compound  space group  theory  remark  result
orthorhombic NiGe  -  PBEsol  -  unit cell volume (8 atoms) 104.6 Å³
SrAu3Be  P4mm  PBE  -  volume of the conventional unit cell (Z = 1) 102.0 Å³
FeCu2  P21/m  PBEsol  not the ground state  unit cell volume 68.14 Å³; number of formula units Z 2; volume per atom 11.36 Å³
ScTaO4  I-4m2  SevenNet-0 (machine-learned potential)  -  volume of the unit cell 162.5 Å³; number of atoms in the cell 12
BaCaGeS4  P21/m  PBEsol  -  conventional cell volume (Z = 2) 344.1 Å³
Y3Sc3FeSb2  Amm2  LDA  -  unit cell volume (Z = 2) 409.3 Å³; volume per atom 22.74 Å³
CdZn2STe2  Cm  vdW-DF-C09  -  volume of the unit cell (Z = 2) 330.4 Å³
FeCoRh4Ga2  P4/mmm  r2SCAN  -  volume of the unit cell (8 atoms) 105.9 Å³
Ba3Ta4O12  P4/mmm  r2SCAN  -  cell volume (19 atoms) 264.7 Å³; volume per atom 13.93 Å³
MnThSe3  Cmcm  r2SCAN  -  cell volume (Z = 4) 482.8 Å³; volume per atom 24.14 Å³
FeBrF2  P42/mnm  r2SCAN+U  -  unit cell volume (16 atoms) 262.1 Å³; volume per atom 16.38 Å³
NaBiTe2  I41/amd  r2SCAN+rVV10  -  conventional cell volume (Z = 4) 508.3 Å³
Rh4IrPtCu6  Cm  r2SCAN+SOC  -  unit cell volume 310.4 Å³; number of formula units Z 2; volume per atom 12.93 Å³
rock-salt NpS  -  r2SCAN  -  cell volume V (Z = 4) 176.2 Å³
Fe2RuCd3  P4/mmm  PBEsol  -  conventional cell volume 93.08 Å³; number of formula units Z 1; volume per atom 15.51 Å³
Cu3AlS3  R-3  HSE06  -  unit cell volume (hexagonal axes, Z = 6) 655.2 Å³
Cs2AuSbBr6  P4/mmm  PBEsol  -  volume of the unit cell 342.8 Å³; number of atoms in the cell 10; volume per atom 34.28 Å³
antifluorite Mg2Ge  Fm-3m  HSE06  -  unit-cell volume 259.7 Å³; number of atoms in the cell 12
CaTa3ON5  Ama2  HSE06  -  conventional cell volume 983.2 Å³; number of atoms in the cell 80
Mo15S19  P63/m  r2SCAN  -  unit-cell volume (68 atoms) 1416 Å³; volume per atom 20.82 Å³
Ag2SiSSe2  Cmc21  PBEsol  -  volume of the conventional unit cell 539.9 Å³; number of atoms in the cell 24
CaAl2O4  P21/m  r2SCAN-L  -  volume of the conventional unit cell (14 atoms) 144.5 Å³; volume per atom 10.32 Å³
Li4CrW3O12  P1  r2SCAN+U  -  cell volume V 201.2 Å³; number of atoms in the cell 20
GaAlO3  R-3  PBE  -  conventional cell volume (hexagonal axes, 30 atoms) 282.5 Å³